Computed values

ZrOSe in R-3m was studied in r2SCAN+rVV10, where its total spin moment per formula unit equals 0.00 μB.
LuSi in Pnma, #62 was studied in PBE, where its total spin moment per formula unit equals 0.00 μB.
ZrV2P in Cmcm, #63 was studied in r2SCAN, where its magnetic moment equals 0.00 μB/formula unit.
MnFe in R-3m, #166 was studied in MS1 (remark: doubtful: the cells may be in different spin or electronic states, so their differences needn't come from the stated change), where its total spin moment per formula unit equals 1.49 μB.
spinel MgV2O4 in Fd-3m, #227 was studied in PBEsol (remark: not the ground state), where its net magnetic moment equals 3.94 μB per formula unit.
LuMn2Ge2 in I4/mmm, #139 was studied in PBEsol (remark: other calculations of this phase find no net moment), where its magnetic moment per formula unit equals 3.79 μB.
Y2ScIrS6 in P2_1/c, #14 was studied in r2SCAN, where its net magnetic moment equals 0.00 μB per formula unit.
Within r2SCAN, AgSc8In7F48 in R-3, #148 (remark: the magnetic order is undecided) is found to have a net moment per formula unit of 2.00 μB.
Fe5Pt in Cmmm, #65 was studied in LDA, where its total magnetic moment per formula unit equals 13.53 μB.
Within r2SCAN, LuAsS in Pnma is found to have a magnetic moment of 0.00 μB/formula unit.
CsVCl14 in C2, #5 was studied in r2SCAN+rVV10, where its net moment equals 0.00 μB/formula unit.
Within r2SCAN, Hf2Ta2C2AsP in R3m is found to have a net magnetic moment of 0.00 μB per formula unit.
Within r2SCAN, RuRh2Be in P4/mmm, #123 is found to have a net magnetic moment of 0.00 μB per formula unit.
Within r2SCAN+rVV10, Zn4Sb2Te3 in P-4, #81 is found to have a total magnetic moment per formula unit of 0.00 μB.
CrTaSe4 in Cmmm, #65 was studied in PBE (remark: another spin order may be lower), where its total magnetic moment per formula unit equals 2.75 μB.
MgAl2Ge2 in P-3m1, #164 was studied in r2SCAN, where its total spin moment equals 0.00 μB per formula unit.
EuAg in Pnma was studied in HSE12s, where its total spin moment equals 7.30 μB/formula unit.
Ni12Cu2Al13Ge2 in P4/m was studied in r2SCAN, where its magnetic moment per formula unit equals 0.00 μB.
Within r2SCAN+rVV10, MnNiSb2 in P-3m1, #164 is found to have a magnetic moment of 0.00 μB/formula unit.
Within PBE, Yb2CdS4 thiospinel (remark: in its own antiferromagnetic order) is found to have a magnetic moment of 0.00 μB/formula unit.
Within r2SCAN, BaCoTe2O8 in C2/m, #12 (remark: other calculations of this phase find no net moment) is found to have a total magnetic moment of 3.0 μB per formula unit.
Within PBE, Cs4PTe in P-3m1 is found to have a total spin moment per formula unit of 0.00 μB.
Hf2Pd3Au3 in P-4m2 was studied in r2SCAN, where its total magnetic moment equals 0.00 μB per formula unit.
Within LDA+SOC, Ir2CoNi in C2/m, #12 is found to have a total magnetic moment per formula unit of 2.02 μB.